First-principles data

With r2SCAN+D4, we obtain for alpha-gallium germanium telluride a sliding energy barrier of 1.52 meV/Å² and a sliding barrier ΔE$_{slide}$ (larger value if there are two inequivalent gaps) of 1.52 meV/Å².